Simulation summary

compound	symmetry	method	remark	bulk over shear modulus	longitudinal sound speed [km/s]	transverse sound speed [km/s]	mean sound speed [km/s]	Debye temperature [K]	minimum lattice thermal conductivity [W/(m K)]
La3Au8Ga3	C2/m	r²SCAN	metallic, and in good metals electrons carry most of the heat	3.23	3.33	1.56	1.76	189	0.47